Task: estimate the r2SCAN+rVV10 result for Sc$_{4}$SbTe$_{4}$ (C2/m).
Answer: energy above hull (E$_{hull}$) 6 meV/atom, cohesive energy 4.67 eV atom⁻¹, density of states at the Fermi energy 0.30 per eV per atom, γ$_{bare}$ 6.39 mJ/(mol K²), ρ 5.44 g cm⁻³ and formation energy per atom including spin-orbit coupling -1.371 eV atom⁻¹

Task: estimate the r2SCAN+rVV10 result for RaCuS$_{3}$ (P2$_{1}$).
Answer: energy above hull (E$_{hull}$) 77 meV/atom, cohesive energy 4.03 eV atom⁻¹, density of states at the Fermi energy 0.58 per eV per atom, γ$_{bare}$ 6.90 mJ/(mol K²), ρ 5.06 g cm⁻³ and formation energy per atom including spin-orbit coupling -1.026 eV atom⁻¹

Q: What does r2SCAN meta-GGA give for BaMg2Ag3 (Cmcm)?
A: The energy above hull (E$_{hull}$) is 24 meV/atom, the cohesive energy is 2.56 eV atom⁻¹, the density of states at the Fermi energy is 0.49 per eV per atom, the γ$_{bare}$ is 6.90 mJ/(mol K²) and the ρ is 5.62 g cm⁻³.

Q: What does r2SCAN+U give for YCu$_{3}$O$_{4}$ (Pm$\bar{3}$n)?
A: The energy above hull (E$_{hull}$) is 89 meV/atom, the density of states at the Fermi energy is 0.22 per eV per atom, the γ$_{bare}$ is 4.16 mJ/(mol K²) and the ρ is 6.46 g cm⁻³.

Task: estimate the r2SCAN meta-GGA result for Zr$_{3}$Co$_{8}$Ir (R3m).
Answer: energy above hull (E$_{hull}$) 72 meV/atom, cohesive energy 5.42 eV atom⁻¹, density of states at the Fermi energy 0.72 per eV per atom, γ$_{bare}$ 20.3 mJ/(mol K²), ρ 9.63 g cm⁻³ and formation energy per atom including spin-orbit coupling -0.248 eV atom⁻¹

Task: estimate the r2SCAN meta-GGA result for omega-phase Nb.
Answer: energy above hull (E$_{hull}$) 189 meV/atom, cohesive energy 6.24 eV atom⁻¹, density of states at the Fermi energy 0.90 per eV per atom, γ$_{bare}$ 2.13 mJ/(mol K²) and ρ 8.40 g cm⁻³
In the lab, Nb (Im-3m) shows a cohesive energy of 7.5 eV per atom (298 K) and a density of 8.55 g/cm³ (annealed sheet). In the lab, Nb (bcc, Im-3m) shows a Sommerfeld coefficient of 7.53 mJ/(mol K²).

Q: What does r2SCAN meta-GGA give for Y$_{3}$Mn$_{2}$Ni$_{7}$ (R$\bar{3}$m)?
A: The energy above hull (E$_{hull}$) is 0.0 meV/atom, the cohesive energy is 4.63 eV atom⁻¹, the density of states at the Fermi energy is 0.55 per eV per atom, the γ$_{bare}$ is 15.5 mJ/(mol K²) and the ρ is 7.31 g cm⁻³.

Q: What does r2SCAN+U give for Ca$_{3}$EuMn$_{2}$O$_{8}$ (P4mm)?
A: The energy above hull (E$_{hull}$) is 15 meV/atom, the density of states at the Fermi energy is 0.41 per eV per atom, the γ$_{bare}$ is 13.7 mJ/(mol K²) and the ρ is 5.06 g cm⁻³.

Q: What does r2SCAN meta-GGA give for Zr$_{5}$CuSb$_{3}$ (P6$_{3}$/mcm)?
A: The energy above hull (E$_{hull}$) is 0.0 meV/atom, the cohesive energy is 5.22 eV atom⁻¹, the density of states at the Fermi energy is 0.48 per eV per atom, the γ$_{bare}$ is 10.08 mJ/(mol K²), the ρ is 7.86 g cm⁻³ and the formation energy per atom including spin-orbit coupling is -0.776 eV atom⁻¹.

Task: estimate the r2SCAN meta-GGA result for MgTiPt (P$\bar{3}$m1).
Answer: energy above hull (E$_{hull}$) 34 meV/atom, cohesive energy 4.78 eV atom⁻¹, density of states at the Fermi energy 0.55 per eV per atom, γ$_{bare}$ 3.87 mJ/(mol K²), ρ 8.87 g cm⁻³ and formation energy per atom including spin-orbit coupling -0.749 eV atom⁻¹

Q: What does r2SCAN meta-GGA give for Mg$_{4}$Ni$_{5}$Bi$_{4}$ (R3m)?
A: The energy above hull (E$_{hull}$) is 54 meV/atom, the cohesive energy is 3.16 eV atom⁻¹, the density of states at the Fermi energy is 0.46 per eV per atom, the γ$_{bare}$ is 14.0 mJ/(mol K²), the ρ is 8.45 g cm⁻³ and the formation energy per atom including spin-orbit coupling is -0.097 eV atom⁻¹.

Q: What does r2SCAN meta-GGA give for Y$_{3}$PtN (Cmcm)?
A: The energy above hull (E$_{hull}$) is 94 meV/atom, the cohesive energy is 5.85 eV atom⁻¹, the density of states at the Fermi energy is 0.55 per eV per atom, the γ$_{bare}$ is 6.50 mJ/(mol K²), the ρ is 7.61 g cm⁻³ and the formation energy per atom including spin-orbit coupling is -1.283 eV atom⁻¹.